With DFT (PBEsol), we obtain for indium (In) (C2/m) a unit cell volume of 51.32 Å³, a number of atoms in the cell of 2 and a volume per atom of 25.66 Å³.

With DFT (PBE), we obtain for Al2 As2 In1 N1 (I4̄m2) a conventional cell volume (Z = 2) of 237.0 Å³.

Calculations on Cr2HfCN2 (P3m1) with MACE-MPA-0 (machine-learned potential) yield a cell volume V of 56.51 Å³ and a number of atoms in the cell of 6.

With EAM (force field), we obtain for Pt1 Ti7 (Fm3̄m) a unit cell volume (Z = 4) of 556.2 Å³ and a volume per atom of 17.38 Å³.